First-principles data

| Crystal | Space group | System | Theory | Isomer shift against InSb (Sb) [mm/s] | Quadrupole coupling (Sb) [mm/s] | Field gradient Vzz (Sb) [×10²¹ V/m²] | Field gradient's asymmetry (Sb) |
|---|---|---|---|---|---|---|---|
| ScLi$_2$RbSb$_2$ | P$\bar{3}$m1, No. 164 | 121Sb Mössbauer spectrum | r²SCAN+rVV10 | 1.44 | -0.43 | 0.97 | 0.00 |